{"compound": "BiGaSn2In4", "space_group": "P-4m2", "method": "r2SCAN", "conventional cell volume (Z = 1) [Å³]": 212.9}
{"compound": "GaScLi2Se2Te2", "space_group": "P1", "method": "PBEsol", "conventional cell volume [Å³]": 422.7, "number of atoms in the cell": 16}
{"compound": "TbB4", "space_group": "P4/mbm", "method": "r2SCAN", "unit cell volume (Z = 4) [Å³]": 203.4, "volume per atom [Å³]": 10.17}
{"compound": "Y2RbTe5", "space_group": "Fmm2", "method": "r2SCAN+rVV10", "unit-cell volume (Z = 8) [Å³]": 2210, "volume per atom [Å³]": 34.53}